DFT results

According to HSEsol, CaMgAu2Al (space group F222) has a calculated energy gap of 0.00 eV.